1. I6RbTl2U (R3, #146): r²SCAN+U mean Bader charge on rubidium atoms 0.85 e, mean Bader charge on thallium atoms 0.63 e, mean Bader charge on uranium atoms 1.89 e, mean Bader charge on iodine atoms -0.67 e
2. CdCuF6K (Imma, #74): r²SCAN mean Bader charge on potassium atoms 0.92 e, mean Bader charge on copper atoms 1.75 e, mean Bader charge on cadmium atoms 1.52 e, mean Bader charge on fluorine atoms -0.70 e